Computed values

Formula & Symmetry & Case & Functional & Remark & Result \\
\hline
VHf2S2Se4 & Cm, no. 8 & - & LDA & - & density of states N(E) averaged over approximately E_F ± 0.2 eV 0.501 states/eV per atom; degree of spin polarisation around E_F 79.97 %; maximum site-projected spin moment 1.149 μB \\
Zn2AgSrSi2 & P-3m1, no. 164 & - & HSE06 & - & density of states N(E) averaged over approximately E_F ± 0.2 eV 0.370 states/eV per atom \\
InIr2W & P4/mmm, no. 123 & - & OFR2 & - & density of states N(E) averaged over approximately E_F ± 0.2 eV 0.439 states/eV per atom; average electron speed at the Fermi level 6.949 10⁵ m/s \\
AlLa2SrC & P4/mmm, no. 123 & in the SrLa2AlO lattice & r2SCAN & - & density of states N(E) averaged over approximately E_F ± 0.2 eV 0.971 states/eV per atom; ħω_p (directional average) 3.556 eV; in-plane Drude plasma frequency 3.676 eV; c-axis Drude plasma frequency 3.304 eV; direction-averaged resistivity scaling figure of merit (ρ_0λ) 15.34 10⁻¹⁶ Ω m²; ab-plane ρ × λ 14.65 10⁻¹⁶ Ω m² \\
TiNi2Zn & P4/mmm & - & PBEsol & - & density of states N(E) averaged over approximately E_F ± 0.2 eV 0.844 states/eV per atom; average electron speed at the Fermi level 2.892 10⁵ m/s; modulus of rigidity (Hill average) 52.80 GPa; Hill-averaged Young's modulus 143.6 GPa; elastic tensor component C11 201.8 GPa; elastic tensor component C12 166.7 GPa \\
VTiMgO4 & Cm, no. 8 & - & r2SCAN & not the ground state & density of states N(E) averaged over approximately E_F ± 0.2 eV 0.163 states/eV per atom; degree of spin polarisation around E_F -0.18 %; maximum site-projected spin moment 2.205 μB \\
Lu2BaAs2 & I4/mmm, no. 139 & in the BaSc2As2 lattice & r2SCAN & - & density of states N(E) averaged over approximately E_F ± 0.2 eV 0.760 states/eV per atom; ħω_p (directional average) 3.273 eV; in-plane Drude plasma frequency 3.007 eV; c-axis Drude plasma frequency 3.749 eV; direction-averaged resistivity scaling figure of merit (ρ_0λ) 18.59 10⁻¹⁶ Ω m²; ab-plane ρ × λ 18.72 10⁻¹⁶ Ω m² \\
ZnRh7 & Fm-3m, no. 225 & - & N12 & - & density of states N(E) averaged over approximately E_F ± 0.2 eV 1.230 states/eV per atom; modulus of rigidity (Hill average) 126.5 GPa; Hill-averaged Young's modulus 324.6 GPa; elastic tensor component C11 365.2 GPa; elastic tensor component C12 190.9 GPa; elastic tensor component C44 162.5 GPa \\
Zn3Sc & P6_3/mmc, no. 194 & in the TiZn3 lattice & r2SCAN & - & density of states N(E) averaged over approximately E_F ± 0.2 eV 0.456 states/eV per atom \\
Ba2AsVN4 & P4mm, no. 99 & in the Ba2PVN4 lattice & SCAN & - & density of states N(E) averaged over approximately E_F ± 0.2 eV 0.182 states/eV per atom \\
Ag2CaGe2 & I4/mmm, no. 139 & under uniaxial strain of +2% in the [110] direction, other dimensions fixed & HSE06 & - & density of states N(E) averaged over approximately E_F ± 0.2 eV 0.266 states/eV per atom; strain energy 2.172 meV/atom; stress along the uniaxial loading direction (positive for tension) 1.752 GPa \\
La3N2 & R-3m, no. 166 & - & vdW-DF3-opt1 & - & density of states N(E) averaged over approximately E_F ± 0.2 eV 0.656 states/eV per atom \\
MgCoGe & P4/nmm & +1.5% biaxial strain in the (001) plane & r²SCAN+rVV10 & - & density of states N(E) averaged over approximately E_F ± 0.2 eV 0.563 states/eV per atom; strain energy 4.318 meV/atom; average in-plane normal stress (+ tensile, − compressive) 2.850 GPa \\
Ni5Cr & Cmmm, no. 65 & - & r²SCAN+rVV10 & - & density of states N(E) averaged over approximately E_F ± 0.2 eV 1.028 states/eV per atom; degree of spin polarisation around E_F 5.32 %; maximum site-projected spin moment 2.431 μB \\
rock-salt scandium monoselenide & Fm-3m, no. 225 & ε_biax = +1% in the (001) plane & r2SCAN & - & density of states N(E) averaged over approximately E_F ± 0.2 eV 0.622 states/eV per atom; average electron speed at the Fermi level 6.473 10⁵ m/s; strain energy 2.926 meV/atom; average in-plane normal stress (+ tensile, − compressive) 2.199 GPa \\
V2B3 & Cmcm, no. 63 & under uniaxial strain of +3% in the [100] direction, other dimensions fixed & HSE06 & - & density of states N(E) averaged over approximately E_F ± 0.2 eV 0.311 states/eV per atom; strain energy 12.26 meV/atom; stress along the uniaxial loading direction (positive for tension) 15.67 GPa \\
Ir5Ru4 & I4/mmm, no. 139 & - & PBEsol & - & density of states N(E) averaged over approximately E_F ± 0.2 eV 0.880 states/eV per atom; modulus of rigidity (Hill average) 247.3 GPa; Hill-averaged Young's modulus 607.1 GPa; elastic tensor component C11 728.0 GPa; elastic tensor component C12 140.2 GPa; elastic tensor component C13 245.4 GPa \\
PbAl8 & I4/mmm, no. 139 & - & LDA & - & density of states N(E) averaged over approximately E_F ± 0.2 eV 0.415 states/eV per atom \\
ZnPt5Co4 & P4/mmm, no. 123 & (110) face, 3.8 Å thick film & HSE06 & doubtful: the cells may be in different spin or electronic states, so their differences needn't come from the stated change & density of states N(E) averaged over approximately E_F ± 0.2 eV 0.301 states/eV per atom; degree of spin polarisation around E_F -33.11 %; maximum site-projected spin moment 2.557 μB \\
Al5Ti & C2/m, no. 12 & - & HSE06 & - & density of states N(E) averaged over approximately E_F ± 0.2 eV 0.472 states/eV per atom \\
Pt2NbSe4Te2 & Cm, no. 8 & - & HSE06 & - & density of states N(E) averaged over approximately E_F ± 0.2 eV 0.302 states/eV per atom \\
CuPd2 & I4/mmm, no. 139 & (001) face, 11.0 Å thick film & HISS & doubtful & density of states N(E) averaged over approximately E_F ± 0.2 eV 0.361 states/eV per atom \\
AgIn3Au2 & P-4m2, no. 115 & - & LDA & - & density of states N(E) averaged over approximately E_F ± 0.2 eV 0.359 states/eV per atom \\
Zn5Ir4 & - & film with its surfaces parallel to the (110) planes, film thickness ~11 Å, {100}-oriented with respect to the parent cubic axes & MS0 & - & density of states N(E) averaged over approximately E_F ± 0.2 eV 0.791 states/eV per atom \\
Cd2SeTe & P4/mmm, no. 123 & - & WC & - & density of states N(E) averaged over approximately E_F ± 0.2 eV 0.407 states/eV per atom; average electron speed at the Fermi level 4.517 10⁵ m/s \\
Ru2Ta2SiGe & Pm, no. 6 & - & PBEsol & - & density of states N(E) averaged over approximately E_F ± 0.2 eV 0.720 states/eV per atom \\
Ni5Nb & Cmmm, no. 65 & - & r2SCAN & - & density of states N(E) averaged over approximately E_F ± 0.2 eV 0.837 states/eV per atom; modulus of rigidity (Hill average) 93.47 GPa; Hill-averaged Young's modulus 246.4 GPa; ν_VRH 0.318; polycrystalline longitudinal sound velocity 6.141 km s⁻¹; speed of sound (shear waves, polycrystal) 3.172 km s⁻¹ \\
In2AuTi & P4/mmm, no. 123 & -1.2% [001] uniaxial strain & r2SCAN & - & density of states N(E) averaged over approximately E_F ± 0.2 eV 0.524 states/eV per atom; average electron speed at the Fermi level 4.517 10⁵ m/s; strain energy 0.818 meV/atom; stress along the uniaxial loading direction (positive for tension) -1.229 GPa \\
GeSi8C & R3m, no. 160 & (11-20) face, 7.4 Å thick film & PBEsol & - & density of states N(E) averaged over approximately E_F ± 0.2 eV 0.256 states/eV per atom \\
Zr4HfSiN2 & P-6m2 & - & vdW-DF3-opt2 & - & density of states N(E) averaged over approximately E_F ± 0.2 eV 0.584 states/eV per atom \\
Cu4Pd4Pt & I4/mmm, no. 139 & (100) face, 8.0 Å thick film & PBEsol & - & density of states N(E) averaged over approximately E_F ± 0.2 eV 1.143 states/eV per atom \\
PtCo2 & - & film with its surfaces parallel to the (110) planes, film thickness ~7 Å, {100}-oriented with respect to the parent cubic axes, Ni in place of the outermost Co & PBEsol & - & density of states N(E) averaged over approximately E_F ± 0.2 eV 1.342 states/eV per atom; degree of spin polarisation around E_F -59.11 %; maximum site-projected spin moment 1.861 μB \\